Calculated properties

monoclinic NbMnLaSrO6 [Pc] was studied in r2SCAN+U, where its shear modulus equals 65 GPa and its Young's modulus equals 169 GPa.
rhombohedral BiRb3Se3 [R3m] was studied in r2SCAN+rVV10, where its shear modulus equals 7 GPa and its Young's modulus equals 18 GPa.
triclinic SnS2C2N2 [P-1] was studied in r2SCAN+rVV10, where its shear modulus equals 8.4 GPa, its Young's modulus equals 21.5 GPa, its Poisson ratio equals 0.28, its density equals 2.86 g/cm³, its hydrostatic bulk modulus equals 14.0 GPa and its universal anisotropy index equals 3.4.
Within r2SCAN+U, CaNi(CO3)2 [R-3] is found to have a shear modulus of 47.4 GPa, a Young's modulus of 124 GPa, a Poisson ratio of 0.31, a density of 3.45 g/cm³, a hydrostatic bulk modulus of 104 GPa and a universal anisotropy index of 1.6.
hexagonal Ga3RuSr2 [P63/mmc] was studied in r2SCAN, where its shear modulus equals 37.0 GPa, its Young's modulus equals 90.9 GPa, its Poisson ratio equals 0.23, its density equals 6.21 g/cm³, its hydrostatic bulk modulus equals 51.5 GPa and its universal anisotropy index equals 0.58.
Within r2SCAN+rVV10, triclinic C30H32N6NiO4P2S4 [P-1] is found to have a shear modulus of 4.8 GPa, a Young's modulus of 12.6 GPa, a Poisson ratio of 0.31, a density of 1.56 g/cm³, a hydrostatic bulk modulus of 9.4 GPa and a universal anisotropy index of 5.3.
monoclinic Zn4PtPd [C2/m] was studied in r2SCAN, where its shear modulus equals 47.5 GPa, its Young's modulus equals 129 GPa, its Poisson ratio equals 0.36, its density equals 11.1 g/cm³, its hydrostatic bulk modulus equals 149 GPa and its universal anisotropy index equals 1.3.
TiRhCuIn [F-43m] was studied in r2SCAN, where its shear modulus equals 38.3 GPa, its Young's modulus equals 106 GPa, its Poisson ratio equals 0.39, its density equals 8.91 g/cm³, its hydrostatic bulk modulus equals 162 GPa and its universal anisotropy index equals 1.8.